Computed values

GeAs2S2Te2 [Imm2, No. 44] was studied in PBEsol, where its unit cell volume (14 atoms) equals 335.2 Å³. Sc2RbF7 [Cmmm, No. 65] was studied in r2SCAN, where its unit cell volume (Z = 2) equals 286.0 Å³. In2RbCsCl6 [F-43m, No. 216] was studied in PET-OMat-S (machine-learned potential), where its unit cell volume equals 1377 Å³ and its number of atoms in the cell equals 40. Within PBEsol, Al3Mn [Pm-3m] is found to have a unit cell volume (Z = 1) of 55.56 Å³. AlGa5Mg2 [Pbam, No. 55] was studied in r2SCAN, where its unit cell volume equals 282.2 Å³ and its number of formula units Z equals 2. Within PBEsol, NbRu2Ag [P4/mmm] is found to have a unit cell volume of 59.35 Å³ and a number of formula units Z of 1. B20 AlPt [P2_13, No. 198] was studied in r2SCAN, where its unit cell volume (8 atoms) equals 116.1 Å³ and its volume per atom equals 14.51 Å³. TaS3 [P-1, No. 2] was studied in r2SCAN+rVV10, where its unit cell volume equals 303.8 Å³, its number of atoms in the cell equals 16 and its volume per atom equals 18.99 Å³. NbTlLiCl6 [P-31c, No. 163] was studied in r2SCAN+rVV10, where its unit cell volume equals 486.7 Å³ and its number of atoms in the cell equals 18. Zr2MoRu3Si3 [Amm2] was studied in r2SCAN, where its unit cell volume equals 273.6 Å³ and its number of atoms in the cell equals 18. Within PBEsol, WC-type NbN [P-6m2] is found to have a unit cell volume of 21.31 Å³, a number of atoms in the cell of 2 and a volume per atom of 10.66 Å³. Al3BSb4 [Pmm2, No. 25] was studied in SCAN, where its unit cell volume (Z = 1) equals 210.7 Å³ and its volume per atom equals 26.34 Å³. Within r2SCAN, SnZnN2 [R3m, No. 160] is found to have a unit cell volume (hexagonal axes, 12 atoms) of 163.6 Å³ and a volume per atom of 13.63 Å³. fcc Cd was studied in MACE-MPA-0 (machine-learned potential), where its unit cell volume (4 atoms) equals 90.52 Å³. Within r2SCAN, IrPdCuS4 [Imma, No. 74] is found to have a unit cell volume (28 atoms) of 485.0 Å³. RuMgY2 [P4/mmm, No. 123] was studied in r2SCAN, where its unit cell volume equals 96.88 Å³ and its number of formula units Z equals 1. Th2S3 [Pnma, No. 62] was studied in r2SCAN, where its unit cell volume equals 469.6 Å³ and its number of formula units Z equals 4. A15 Nb3Si was studied in optB88-vdW, where its unit cell volume (8 atoms) equals 135.3 Å³. Within r2SCAN+U, triplite-type Co2PO4F [C2/c, No. 15] is found to have a unit cell volume of 713.0 Å³, a number of formula units Z of 8 and a volume per atom of 11.14 Å³. Within r2SCAN, Zr3GeN2 [P6_3/mmc, No. 194] is found to have a unit cell volume of 174.0 Å³ and a number of formula units Z of 2. Ga4P2AsSb [I-4, No. 82] was studied in PBEsol, where its unit cell volume (16 atoms) equals 361.5 Å³. Within r2SCAN+D3(BJ), In2Al3PAs4 [I-4m2] is found to have a unit cell volume of 481.8 Å³ and a number of formula units Z of 2. Within r2SCAN, Mg3Sb2 [P-3m1, No. 164] is found to have a unit cell volume (Z = 1) of 130.9 Å³ and a volume per atom of 26.18 Å³. melilite-type MgSr2Si2O7 was studied in r2SCAN, where its unit cell volume equals 331.4 Å³ and its number of atoms in the cell equals 24. AlAgSe2 [R-3m, No. 166] was studied in r2SCAN, where its unit cell volume (hexagonal axes, 12 atoms) equals 277.5 Å³. Within r2SCAN, NiRh2 [Pmmn, No. 59] is found to have a unit cell volume of 77.13 Å³, a number of formula units Z of 2 and a volume per atom of 12.86 Å³. Ge5C3 [Pmm2, No. 25] was studied in PET-MAD-S 1.6 (machine-learned potential), where its unit cell volume (8 atoms) equals 112.9 Å³. Within r2SCAN, Au14Zr32C16PS [P2_1/m, No. 11] is found to have a unit cell volume of 2154 Å³, a number of atoms in the cell of 128 and a volume per atom of 16.83 Å³. FeCr3 [Pm-3n, No. 223] was studied in LDA (remark: doubtful), where its unit cell volume equals 84.42 Å³ and its number of formula units Z equals 2. Al6PAs5 [C2, No. 5] was studied in HSE06, where its unit cell volume equals 540.2 Å³ and its number of atoms in the cell equals 24. FeVO4H2 [Pm, No. 6] was studied in r2SCAN+U, where its unit cell volume (Z = 1) equals 66.56 Å³. Sc5AgSe8 [I-4] was studied in PET-MAD-S 1.6 (machine-learned potential), where its unit cell volume (28 atoms) equals 662.8 Å³.